{"formula": "CaNi2O4", "sg": "P2/c", "xc": "HSE06", "sizes of the largest moments within atomic spheres (Ni) [μB]": 0.88, "sizes of the largest moments within atomic spheres (O) [μB]": 0.15}
{"formula": "BaCaCu2Ga2", "sg": "P-3m1", "xc": "r2SCAN", "states at the Fermi level [per eV per atom]": 0.66}
{"formula": "monoclinic La₆IrS₅", "sg": "C2/m", "xc": "r2SCAN+rVV10", "states at the Fermi level per eV per atom of its element (La 5d)": 0.93, "states at the Fermi level per eV per atom of its element (La 4f)": 0.098, "states at the Fermi level per eV per atom of its element (Ir 5d)": 0.15, "states at the Fermi level per eV per atom of its element (S 3p)": 0.056}
{"formula": "Sr6GeN2", "sg": "C2/m", "case": "(110) surface, 9.5 Å film", "xc": "r2SCAN+SOC", "density of states within about 0.2 eV of the Fermi level [states/eV per atom]": 0.591}
{"formula": "rhombohedral Sr₇CaPt₂O₁₂", "sg": "R32", "case": "(101̄1) facet, top layer O, then 2 Sr and, on the other side, top layer Sr, then O", "xc": "r2SCAN", "mean surface energy [J/m²]": 1.23, "filled surface states above valence top [eV]": 0.33, "empty surface states below conduction bottom [eV]": 1.44, "mean tensile surface stress averaged over directions [N/m]": 0.7}
{"formula": "BaLa2Te3", "sg": "P-3m1", "xc": "r2SCAN+rVV10", "colour CIELAB (L*)": 44, "colour CIELAB (a*)": 10, "colour CIELAB (b*)": -6, "colour CIELAB (C*)": 11}
{"formula": "orthorhombic Ga₄SnO₇", "sg": "Pmn2₁", "case": "Gaᵢ", "xc": "r2SCAN with HSE06 band edges", "remark": "further charges may be stable", "transition level above valence band (+3/+2) [eV]": 1.41, "transition level below conduction band (+3/+2) [eV]": 2.49, "transition level above valence band (+2/+1) [eV]": 2.52, "transition level below conduction band (+2/+1) [eV]": 1.39}
{"formula": "amorphous Ge24Si16Sb15Te45", "xc": "r2SCAN+rVV10", "remark": "a learned potential made the glass", "harmonic heat capacity (100 K) [J/(g K)]": 0.182, "harmonic heat capacity (150 K) [J/(g K)]": 0.212, "harmonic heat capacity (200 K) [J/(g K)]": 0.227, "harmonic heat capacity (250 K) [J/(g K)]": 0.236, "harmonic heat capacity (300 K) [J/(g K)]": 0.241, "harmonic heat capacity (400 K) [J/(g K)]": 0.247}
{"formula": "α-alumina", "sg": "R3̄c", "case": "Ru_Al", "xc": "HSE06", "remark": "further charges may be stable", "zero phonon line (hole capture at charge -1) [eV]": 4.38, "relaxation energy (hole capture at charge -1) [eV]": 1.08, "mean phonon energy (hole capture at charge -1) [meV]": 91, "lower bound on the Huang Rhys factor (hole capture at charge -1)": 11.8, "classical barrier to nonradiative capture (hole capture at charge -1) [eV]": 2.52, "emission peak if radiative (hole capture at charge -1) [eV]": 3.30}
{"formula": "P-3m1 ZrSe2(0001) on Fd-3m Si(100), fit 3", "xc": "r2SCAN+rVV10 with HSE06 band edges", "valence offset (film less substrate) [eV]": -0.0232, "conduction offset (film less substrate) [eV]": -0.293}
{"formula": "hexagonal Rb₂AgAuTe₂", "sg": "P6̄m2", "xc": "MACE-MPA-0 (machine-learned potential)", "lowest optical phonon at the zone centre (negative if imaginary) [cm⁻¹]": 26.76}
{"formula": "orthorhombic Sc₄BN₅", "sg": "Cmcm", "xc": "r2SCAN", "volume [Å³ per atom]": 10.9}
{"formula": "hexagonal YNb₆Sn₆", "sg": "P6/mmm", "case": "(101̄1) facet, top layer 2 Sn, then 3 Nb", "xc": "r2SCAN", "tensile surface stress averaged over directions [N/m]": 2.1}
{"formula": "SrPd2P2", "sg": "P4/mmm", "xc": "PBEsol", "remark": "without LO-TO splitting", "highest zone-center phonon frequency [cm⁻¹]": 313}
{"formula": "Cu2SiSeS2", "sg": "Imm2", "case": "S vacancy, in the growth that favours it most", "xc": "r2SCAN with HSE06 band edges", "formation energy with Fermi level at valence band top (charge 0) [eV]": 1.61, "formation energy with Fermi level at valence band top (charge -1) [eV]": 2.96, "formation energy with Fermi level at valence band top (charge -2) [eV]": 4.84}
{"formula": "L11 PdPt", "case": "(011̄5) facet", "xc": "r2SCAN", "work function [eV]": 5.15}
{"formula": "triclinic C₂₆H₃₂B₂N₂P₂", "sg": "P1̄", "xc": "r2SCAN+rVV10", "field gradient Vzz (N) [×10²¹ V/m²]": -9.44, "field gradient's asymmetry (N)": 0.24, "quadrupole coupling size (N) [MHz]": 4.67, "highest NQR line (N) [MHz]": 3.78}
{"formula": "LaAs2", "sg": "P21/c", "case": "As vacancy, site 4e at 0.46 0.15 0.67", "xc": "HSE06", "remark": "further charges may be stable", "transition level above valence band (+1/0) [eV]": 0.39, "transition level below conduction band (+1/0) [eV]": 0.01}
{"formula": "orthorhombic BaNiSi", "sg": "Pnma", "xc": "r2SCAN", "shear modulus [GPa]": 23.6, "Young's modulus [GPa]": 61.0, "Poisson ratio": 0.29, "density [g/cm³]": 5.03, "hydrostatic bulk modulus [GPa]": 46.8, "universal anisotropy index": 2.3}
{"formula": "Y4CoTe", "sg": "Pnma", "xc": "r2SCAN", "mean Bader basin volume (Y) [Å³]": 21.0, "mean Bader basin volume (Co) [Å³]": 33.7, "mean Bader basin volume (Te) [Å³]": 39.9}
{"formula": "V3O7(OH)", "sg": "P21/m", "xc": "r2SCAN+rVV10", "density [g/cm³]": 3.56, "energy above competing phases [meV/atom]": 27, "cohesive energy [eV/atom]": 5.63}
{"formula": "Ag(100)/GdInO₃(101̄0) junction", "xc": "r2SCAN+rVV10", "shortest distance across [Å]": 2.28, "interface dipole [eV]": 0.618}
{"formula": "amorphous La53Al31Ti16 oxide", "xc": "r2SCAN+rVV10", "remark": "a learned potential made the glass", "mean Born charge (Al) [e]": 2.72, "mean Born charge (La) [e]": 4.07, "mean Born charge (O) [e]": -2.32, "mean Born charge (Ti) [e]": 4.02}
{"formula": "Ta5Ni4P4", "sg": "I4/m", "xc": "r2SCAN", "interband ε2 (0.5 eV)": 54, "interband ε2 (0.75 eV)": 47, "interband ε2 (1 eV)": 40, "interband ε2 (1.25 eV)": 34, "interband ε2 (1.5 eV)": 28, "interband ε2 (2 eV)": 21}
{"formula": "K2InTiI6", "sg": "P1", "xc": "HSE06", "calculated band gap [eV]": 1.75}
{"formula": "rhombohedral RbLuO₂", "sg": "R3̄m", "case": "Luᵢ", "xc": "r2SCAN with HSE06 band edges", "remark": "further charges may be stable", "zero phonon line (hole capture at charge +1) [eV]": 2.87, "relaxation energy (hole capture at charge +1) [eV]": 0.51, "mean phonon energy (hole capture at charge +1) [meV]": 61, "lower bound on the Huang Rhys factor (hole capture at charge +1)": 8.3, "emission peak if radiative (hole capture at charge +1) [eV]": 2.36}
{"formula": "Mg2Cd3HgTe6", "sg": "P3m1", "xc": "r2SCAN", "remark": "doubtful", "lattice thermal conductivity across the c axis at 300 K [W/(m K)]": 2.699}
{"formula": "FeNi6Cu", "sg": "P-6m2", "xc": "r2SCAN", "states at the Fermi level per eV per atom of its element (Fe 3d)": 0.22, "states at the Fermi level per eV per atom of its element (Ni 3d)": 0.64, "states at the Fermi level per eV per atom of its element (Cu 3d)": 0.18}
{"formula": "orthorhombic ZrGaAl₆", "sg": "Cmmm", "xc": "r2SCAN", "hydrostatic bulk modulus [GPa]": 91.7}
{"formula": "Cu2PtGa", "sg": "P4/mmm", "xc": "r2SCAN", "field gradient Vzz (Cu) [×10²¹ V/m²]": -4.07, "field gradient's asymmetry (Cu)": 0.95, "quadrupole coupling size (Cu) [MHz]": 21.6, "highest NQR line (Cu) [MHz]": 12.4, "field gradient Vzz (Ga) [×10²¹ V/m²]": 4.18, "field gradient's asymmetry (Ga)": 0.00}
{"formula": "cubic Mg₃Ni₂Ga", "sg": "Fd3̄m", "xc": "r2SCAN", "electron phonon coupling lambda": 0.19, "three lowest branches share of lambda [%]": 7, "superconducting temperature [K]": 0.00, "superconducting temperature anisotropic [K]": 0.00, "Sommerfeld coefficient with phonon enhancement [mJ/(K² mol of formula units)]": 6.5, "states of both spins at Fermi level [per eV per atom]": 0.39}
{"formula": "Hf2TiZn3", "sg": "P4/mmm", "xc": "r2SCAN", "formation energy [eV per atom]": -0.23}